Calculated properties

When RhRbCs$_3$O$_4$ in Cm (+1.8% shear strain between [010] and [100]) is calculated with HSE06, the largest atomic spin magnetic moment is 1.705 μB, the strain energy is 0.230 meV per atom and the tangential stress is 0.159 GPa.

When the (110) surface of K2NaCrF6 in Fm-3m (8.8 Å film) is calculated with r2SCAN, the largest atomic spin magnetic moment is 2.540 μB.

We ran GAM on a nickel dopant on an indium site (site 2 of 2) in rhombohedral InSe (1 in 14) and found that its largest atomic spin magnetic moment is 0.681 μB.

When a two-dimensional structure of CuCl$_2$ is calculated with r2SCAN+D4, the largest atomic spin magnetic moment is 0.551 μB.

We ran AM05+U on a neutral H interstitial in LaNiO6At in P312 (27-atom cell) (remark: doubtful: differences from other cells or methods may come from unequal k-meshes, smearings or other settings) and found that its largest atomic spin magnetic moment is 0.213 μB.

When FeSbO$_4$ in I4$_1$md (+1.2% biaxial strain in the (001) plane) is calculated with r2SCAN (remark: doubtful: the result may have an error that comes from the set-up or the analysis), the largest atomic spin magnetic moment is 4.019 μB.

We ran PBEsol+SOC on NaTbO2 in I41/amd (-0.5% biaxial strain in the (001) plane) and found that its largest atomic spin magnetic moment is 5.739 μB and its max. abs. orbital moment on a single atom is 1.309 μB.

When V$_2$La$_3$O$_7$ in I4/mmm is calculated with mBEEF (remark: not the ground state; doubtful: differences from other cells or methods may come from unequal k-meshes, smearings or other settings), the largest atomic spin magnetic moment is 2.095 μB.